First-principles data

Li<sub>2</sub>MnSnO<sub>4</sub> (P4<sub>1</sub>) by r2SCAN+U => cell volume V 334.7 Å³, number of formula units Z 4
C<sub>8</sub>H<sub>7</sub>Br<sub>3</sub>N<sub>2</sub>O<sub>3</sub> (P-1) by r2SCAN+rVV10 => volume of the conventional unit cell (Z = 2) 590.6 Å³
PdNiSi<sub>4</sub> (R-3m) by PBEsol => conventional cell volume (hexagonal axes, Z = 3) 260.5 Å³
RbKCl (P4/nmm) by r2SCAN+rVV10 => unit-cell volume (6 atoms) 281.8 Å³, volume per atom 46.96 Å³
Ti<sub>4</sub>GePN<sub>2</sub> (P-6m2) by PBEsol => unit-cell volume 97.45 Å³, number of formula units Z 1
Cu<sub>3</sub>N (P6<sub>3</sub>22) by SevenNet-l3i5 (machine-learned potential) => cell volume V 89.44 Å³, number of atoms in the cell 8
CdHg5Se6 (P1) by PBEsol => volume of the unit cell 303.8 Å³, number of formula units Z 1, volume per atom 25.32 Å³
cubic BAs (F-43m) by LDA => cell volume 106.4 Å³, number of atoms in the cell 8, volume per atom 13.30 Å³
Rb<sub>2</sub>CdNiF<sub>6</sub> (Fm-3m) by HSE06 (remark: not the ground state) => unit cell volume 619.5 Å³, number of atoms in the cell 40
Be<sub>4</sub>ZnSe<sub>5</sub> (I-4m2) by r²SCAN => volume of the unit cell 365.7 Å³, number of atoms in the cell 20
Cd3SeTe2 (I-4m2) by Stillinger-Weber (force field) => unit cell volume (12 atoms) 381.5 Å³
MgMnGa (P2<sub>1</sub>/m) by r²SCAN => volume of the unit cell (6 atoms) 103.0 Å³
tetragonal YMn₂GeSi (I4mm, tetragonal) by r²SCAN => cell volume 174.0 Å³, number of atoms in the cell 10, volume per atom 17.40 Å³
hcp Ta (P6<sub>3</sub>/mmc) by r²SCAN => cell volume V 37.09 Å³, number of atoms in the cell 2, volume per atom 18.55 Å³
RbHg (P-1) by r²SCAN => unit cell volume 341.5 Å³, number of atoms in the cell 8
Ga<sub>5</sub>Al<sub>3</sub>Se<sub>7</sub>S (P3m1) by MACE-MPA-0+D3(BJ) (machine-learned potential) => volume of the unit cell 391.7 Å³, number of formula units Z 1, volume per atom 24.48 Å³